| Compound | Space group | Method | Result |
|---|---|---|---|
| ordered Hf₀.₇₅Zr₀.₂₅S₂ | R-3m | r2SCAN+rVV10 | lattice vibrational entropy at 50 K 10.8 J/(mol K); lattice vibrational entropy at 100 K 28.8 J/(mol K); lattice vibrational entropy at 200 K 63.0 J/(mol K); lattice vibrational entropy at 298 K 88.5 J/(mol K); lattice vibrational entropy at 600 K 138.0 J/(mol K); lattice vibrational entropy at 1000 K 175.8 J/(mol K) |
| bismuth orthoborate (BiBO₃) | P2₁/c | r2SCAN, harmonic | first phonon band gap edge ratio from r2SCAN (upper/lower, 1 when there is no gap) 1.26; DFT-r2SCAN zero point energy 87.8 meV per atom; vibrational entropy S_vib at 298 K (r2SCAN) 103.5 J/(mol K) |
| AgPaS3 | Pmc21 | r²SCAN | energy above the convex hull 103 meV per atom; cohesive energy 4.81 eV atom⁻¹; DOS at the Fermi level 0.04 per eV per atom; unrenormalized Sommerfeld coefficient γ_0 0.40 mJ/(mol K²); crystal density 6.59 g cm⁻³; energy of formation including the spin-orbit interaction -1.197 eV atom⁻¹ |
| Y₂Se₅ | Cmcm | r2SCAN+rVV10 | energy above the convex hull 17 meV per atom; cohesive energy 4.74 eV atom⁻¹; DOS at the Fermi level 0.14 per eV per atom; unrenormalized Sommerfeld coefficient γ_0 2.31 mJ/(mol K²); crystal density 5.93 g cm⁻³ |
| RbLi₂BO₃ | Pnma | r2SCAN+rVV10, harmonic, at constant volume | harmonic heat capacity C_V at 298 K (r2SCAN) 118.3 J/(mol K) |
| Ti₂Si₂O₇ | C2/m | harmonic phonons (r2SCAN, with PBEsol+U's Born charges) | first phonon band gap edge ratio from r2SCAN (upper/lower, 1 when there is no gap) 1.17; DFT-r2SCAN zero point energy 88.8 meV per atom; vibrational entropy S_vib at 298 K (r2SCAN) 162 J/(mol K); harmonic heat capacity C_V at 298 K (r2SCAN) 182 J/(mol K) |
| Ti₅In₄ | I4/mmm | r²SCAN | energy above the convex hull 76 meV per atom; cohesive energy 3.84 eV atom⁻¹; DOS at the Fermi level 0.55 per eV per atom; unrenormalized Sommerfeld coefficient γ_0 11.61 mJ/(mol K²); crystal density 6.76 g cm⁻³ |
| WCo₂Ni | P4/mmm | r²SCAN | energy above the convex hull 149 meV per atom; cohesive energy 5.39 eV atom⁻¹; DOS at the Fermi level 0.44 per eV per atom; unrenormalized Sommerfeld coefficient γ_0 4.16 mJ/(mol K²); crystal density 13 g cm⁻³; energy of formation including the spin-orbit interaction 0.130 eV atom⁻¹ |
| LaNbGe | P4/nmm | r²SCAN | energy above the convex hull 39 meV per atom; cohesive energy 5.40 eV atom⁻¹; DOS at the Fermi level 0.48 per eV per atom; unrenormalized Sommerfeld coefficient γ_0 3.36 mJ/(mol K²); crystal density 7.07 g cm⁻³ |
| La2MnN3 | Immm | r²SCAN | lattice vibrational entropy at 50 K 9.6 J/(mol K); lattice vibrational entropy at 100 K 38.4 J/(mol K); lattice vibrational entropy at 200 K 97.8 J/(mol K); lattice vibrational entropy at 298 K 144.6 J/(mol K); lattice vibrational entropy at 600 K 240.0 J/(mol K); lattice vibrational entropy at 1000 K 313.8 J/(mol K) |
| V₁₃Pd₃ | Amm2 | r²SCAN | energy above the convex hull 8 meV per atom; cohesive energy 4.69 eV atom⁻¹; DOS at the Fermi level 0.82 per eV per atom; unrenormalized Sommerfeld coefficient γ_0 30.9 mJ/(mol K²); crystal density 7.51 g cm⁻³ |
| BaMg₃Hg₂ | C2/m | a learned potential, harmonic, at constant volume, without any electrons' part, on a structure that the potential relaxed and DFT didn't | constant-volume heat capacity C_V at 298 K (MLIP, harmonic approximation) 144.0 J/(mol K) |